Simulation summary

[DFT (PBEsol)] α-titanium (P6_3/mmc): volume of the conventional unit cell (2 atoms) = 33.39 Å³